Pd/ZnS (001) / DFT-r2SCAN / interface energy E_int 0.81 J m-2
PdAs2 on diamond(001) / DFT-r2SCAN / interface energy E_int 4.15 J m-2
ZrC/GaN (0001) / DFT-r2SCAN / interface energy E_int 0.39 J m-2
ZrIr2/AlAs (110) / DFT-r2SCAN / interface energy E_int 0.69 J m-2
HfPt3 on GaN(000-1) / DFT-r2SCAN / interface energy E_int 1.51 J m-2
CuGa2/4H-SiC (0001) / DFT-r2SCAN / interface energy E_int 1.03 J m-2
CaAg/AlGaN2 (0001) / DFT-r2SCAN / interface energy E_int 0.83 J m-2
ZrSi2 on 6H-SiC(000-1) / DFT-r2SCAN / interface energy E_int 1.72 J m-2
Nb2Se3/Si (001) / DFT-r2SCAN / interface energy E_int 2.84 J m-2
V3Pd/AlN (10-10) / DFT-r2SCAN / interface energy E_int 1.83 J m-2
HfGe2 on GaN(0001) / DFT-r2SCAN / interface energy E_int 0.67 J m-2
Ca2N/Ge (001) / DFT-r2SCAN / interface energy E_int -0.01 J m-2
Ti3Ir/ZnO (10-10) / DFT-r2SCAN / interface energy E_int -2.82 J m-2
HfPd3/ZnS (110) / DFT-r2SCAN / interface energy E_int 1.27 J m-2
PtGe/Si (111) / DFT-r2SCAN / interface energy E_int 0.0775 J m-2
Zr2Pd/GaN (0001) / DFT-r2SCAN / interface energy E_int -0.44 J m-2